- CuZn2WO6 [P21/c]: HSE06 largest unsigned sphere-projected magnetic moment among copper sites 0.73 μ_B